r2SCAN meta-GGA run on AgMo6S8 Chevrel phase, neutral sulfur vacancy (V_S), 6c site (0, 0, 0.22), under S-rich conditions (remark: ends as Ag on S's site beside a vacancy of Ag) finished: formation energy before geometry optimization = 3.63 eV, change in total magnetization = 0.0 μ_B
r2SCAN meta-GGA run on CaAlB3O7 in Cmme finished: isochoric specific heat capacity (298 K) = 0.773 J/(g K)
r2SCAN meta-GGA run on Sr2Zn5Si3 (112) in P4mm, tetragonal (remark: on the Si side of (112), N next to Sr and Zn, H to Si) finished: final-state energy for NH3 dissociation onto adjacent sites (r2SCAN) = -0.92 eV
r2SCAN+U run on CeSc3(BO3)4 in R32, rhombohedral finished: total magnetic moment per atom = 0.05 μB per atom
r2SCAN meta-GGA run on Ti3MoN4 in Pm-3m, cubic finished: ΔEf = -1.50 eV/atom
r2SCAN meta-GGA run on SrAg5Zn7 in Imm2, orthorhombic finished: shortest Zn–Zn bond length = 2.53 angstrom, first-neighbor distance r(Ag–Zn) = 2.63 angstrom, shortest Ag–Ag bond length = 2.73 angstrom, first-neighbor distance r(Sr–Zn) = 3.28 angstrom
r2SCAN meta-GGA run on MgGaBO4 in Cmcm, orthorhombic finished: atomic volume = 9.0 Å3/atom
r2SCAN meta-GGA run on Y5Rh19P12 in P-62m, hexagonal finished: average net Bader charge per Y atom = 1.79 e, average net Bader charge per Rh atom = -0.27 e, average net Bader charge per P atom = -0.31 e
HSE06 hybrid DFT run on Ba(BrO3)2 in Fdd2, orthorhombic finished: theoretical band gap Eg = 6.15 eV
HSE06 hybrid DFT run on RbCr(C2O4)2·2H2O in C2/m, monoclinic finished: magnitude of the largest Cr magnetic moment within atomic spheres = 2.46 μ_B
r2SCAN meta-GGA run on monoclinic Zn3(BO3)2 finished: elastic stiffness constant C46 = 5.5 GPa
r2SCAN meta-GGA run on ZnPdScO4 in C2/c, monoclinic finished: average self-force constant of Zn = 145 N/m, average self-force constant of Pd = 379 N/m, average self-force constant of Sc = 231 N/m, average self-force constant of O = 190 N/m